DFT results

[r²SCAN+rVV10 and r²SCAN] Ag2HgSiTeS3 (space group Cm): stiffness coefficient c46 = -0.8 GPa
[r2SCAN] Y6Ru2Ga (space group Immm): small-sphere absorption in water over the 400–700 nm range = 15 μm²/μm³, small-sphere absorption in water over the 700–1350 nm range = 4.6 μm²/μm³
[r²SCAN shifted to the HSE06 gap] Y2(SO4)3 (space group R-3c): long-wavelength refractive index = 1.52, optical dielectric constant = 2.32, real part of the complex refractive index at 589 nm = 1.53, birefringence Δn at long wavelengths = 0.003, double refraction for 589 nm light = 0.004, Abbe number (ν_d) = 66
[r2SCAN] Mg2GaPN4 (space group Pmn21): hole effective mass along the a axis = 0.72 m0, hole eff. mass (c direction) = 6.4 m0, hole effective mass along [010] = 12 m0
[HSE06+D3] double perovskite Ca2InNbO6: calculated bandgap energy = 5.2 eV
[r²SCAN+rVV10] Sr2GaSbAs (space group P21/m): DOS-weighted average of E − E_F over occupied Sb 5p states = -2.71 eV, electron occupation of the 4s subshell per arsenic atom = 1.7, DOS-weighted average of E − E_F over occupied As 4s states = -10.65 eV, electron occupation of the 4p subshell per arsenic atom = 4.5, DOS-weighted average of E − E_F over occupied As 4p states = -2.34 eV
[r²SCAN+SOC] CrTi2Te6 (space group P-3m1): MCA constant = -0.88 MJ/m³, magnetocrystalline energy = -1.3 meV per magnetic atom, magnetization due to electron spin = 0.12 T
[HSE06] B2NP (space group P-4m2), external pressure of 2 GPa: calculated bandgap energy = 1.4 eV
[PBEsol] SrSnTeO6 (space group P312): formation enthalpy = -1.9 eV/atom
[r²SCAN+U+rVV10] (H3O)Fe(AsF6)2F (space group Pnma): formation enthalpy = -2.1 eV/atom
[PBEsol] FrRb2TaTe4 (space group I-42m): electron band mass = 0.76 m0
[r2SCAN] Na3VO3S (space group R3c), at 300 K: lattice heat conductivity = 1.2 W/m·K, k_L (no isotope scattering) = 1.2 W/m·K, lattice thermal conductivity at a grain size of 100 nm = 1.1 W/m·K, phonon thermal diffusivity D_ph = 0.56 mm²/s, C_V = 2.15 MJ/(m³ K), heat-capacity-weighted anharmonic linewidth-to-frequency ratio in percent = 6.4